At the r²SCAN level, Cu1 Ge4 La2 Mn3 in P-4m2 shows a calculated band gap of 0.00 eV.

At the r²SCAN level, In2 Se1 Te2 in Cc shows an electronic permittivity by r2SCAN of 8.08.

According to HSE06 + spin-orbit coupling, cuprite (Cu2O) has a undoped Seebeck coefficient with scattering by density of states (900 K) of -894 μV/K.

According to PBEsol+U, Ba1 O8 V3 in P21/m has a highest polar longitudinal frequency of 1038 cm-1.

At the r²SCAN level, MnNiSi in P21/m shows a magnetisation of 1.02 T and a spin polarisation at Fermi level of -3 %. In experiments on MnNiSi (Pnma), the saturation moment per atom is 0.773 μB (300 K, at 20 kOe).

According to HSEsol, S in Cmcm (at a pressure of 6 GPa) has a calculated smallest direct gap of 1.417 eV.

According to r²SCAN, Ba1 I5 Nb1 O16 in Cc has a distance to the next valence band of 0.00 eV.

According to HSE06, O2 Sr1 Te1 Zr1 in P4mm has a calculated smallest direct gap of 2.558 eV.

At the r²SCAN level, the O 1s core level of ZnInAlO4 in Cmcm (reference: IrO2, in space group 136) shows a binding energy from the valence band top of 528.85 eV, a binding energy shift of -1.15 eV, an initial state part of the shift of -3.04 eV and a screening part of the shift of 1.89 eV.

At the r2SCAN+rVV10 level, I2 S2 V1 in P-1 shows an electron mass within layers of 6.1 m_e, an electron density of states mass of 7.6 m_e, an effective density of conduction states at 300 K of 5.3e+20 per cm³, a distance to the next conduction band of its spin of 0.17 eV, a hole mass of 3.8 m_e and a hole mass within layers of 3.9 m_e.

At the r²SCAN level, F7 Fr3 Rh1 in P4/mbm shows a mean Bader basin volume (Fr) of 38.9 Å³, a mean Bader basin volume (Rh) of 10.3 Å³ and a mean Bader basin volume (F) of 15.7 Å³.

According to PET-OMAD-S (machine-learned potential), MgZn3S2Te2 in Amm2 has a formation energy of -0.68 eV/atom.